Within r2SCAN meta-GGA, PdCrGeO6 (P42nm) is found to have a magnetic moment of 0.00 μB/atom.
Ag2GeS3 (#9) (+1% (010) biaxial strain) was studied in HSE06 hybrid DFT, where its lowest optical phonon at the zone centre (negative if imaginary) equals 25.89 cm⁻¹.
Mg2PoSe (#122) was studied in r2SCAN+rVV10 shifted to the HSE06 gap, where its calculated onset above band gap equals 0.18 eV, its onset of direct absorption at 10 per μm equals 3.68 eV, its direct absorption at 589 nm equals 0.00 per μm and its efficiency of an ideal solar cell 0.5 μm thick by direct absorption equals 12.6 %.
GaTiB (#187) (+1% (0001) biaxial strain, out-of-plane dimension fixed) was studied in DFT-LDA, where its calculated band gap equals 0.00 eV.